Simulation summary

compound; symmetry; method; remark; result
FePb2; #136; SevenNet-0 (machine-learned potential); not the ground state; volume of the conventional unit cell (6 atoms) 143.8 Å³
InGaAs2; R-3m; r2SCAN meta-GGA; -; "volume of the conventional unit cell (hexagonal axes) 250.8 Å³; number of formula units Z 3; volume per atom 20.90 Å³"
antifluorite Rb2S; -; revTPSS; -; "volume of the conventional unit cell 476.6 Å³; number of atoms in the cell 12"
Sc3CoC4; Immm; r2SCAN meta-GGA; -; "volume of the conventional unit cell 177.6 Å³; number of atoms in the cell 16"